Calculated properties

calcium trisulfide (space group Aea2), ε<sub>biax</sub> = -2.25% in the (001) plane, all other strains zero; DFT-LDA; theoretical E<sub>g</sub>^dir 0.561 eV
C12H18Br4 (space group Cc), F on Br's site, site 4a at 0.28 0.33 0.79, in equilibrium with the phases into which the crystal would decompose; r²SCAN+rVV10 with HSE06 band edges (remark: further charges may be stable); formation energy (charge 0, Fermi level at VBM) 0.60 eV
La<sub>4</sub>RhSn<sub>2</sub> (space group P2<sub>1</sub>/m); r²SCAN; number of electrons in occupied 5d states per La atom 2.0; occupied La 5d band centre relative to E<sub>F</sub> -1.74 eV; number of electrons in occupied 4f states per La atom 0.2; occupied La 4f band centre relative to E<sub>F</sub> -1.60 eV; number of electrons in occupied 4d states per Rh atom 8.2; occupied Rh 4d band centre relative to E<sub>F</sub> -2.91 eV
Hf3Ge2 on O-terminated diamond(001); r²SCAN with HSE06 band edges (remark: this method failed its lab check); Φ<sub>Bn</sub> 3.22 eV; Φ<sub>Bp</sub> 2.07 eV
Ag<sub>2</sub>Co<sub>3</sub>(P<sub>2</sub>O<sub>7</sub>)<sub>2</sub> (space group P-1); r²SCAN+U; elastic tensor component C<sub>11</sub> 157 GPa; elastic tensor component C<sub>12</sub> 81.4 GPa; elastic tensor component C<sub>13</sub> 76.3 GPa; elastic tensor component C<sub>22</sub> 188 GPa; elastic tensor component C<sub>23</sub> 79.3 GPa; elastic tensor component C<sub>33</sub> 132 GPa
NaGaGeS4 (space group I-4), B substituting for Ge, 1 in 4; r²SCAN; lattice constant a 6.160 Å; lattice parameter c 8.759 Å; average distance from the dopant site to its 4 nearest neighbors 1.930 Å; per-atom volume change ΔV/V<sub>0</sub> -2.001 %
cesium hexafluoroscandate (space group P2<sub>1</sub>/c); r²SCAN; V<sub>zz</sub> at the Sc nucleus 0.33 ×10²¹ V/m²; asymmetry parameter of the electric field gradient at Sc 0.48; magnitude of the Sc quadrupole coupling constant 1.74 MHz; highest NQR transition frequency for Sc 0.364 MHz
Lu<sub>4</sub>ScTl<sub>5</sub> (space group P4/mmm); GGA-PBEsol; E<sub>form</sub> -0.3 eV atom⁻¹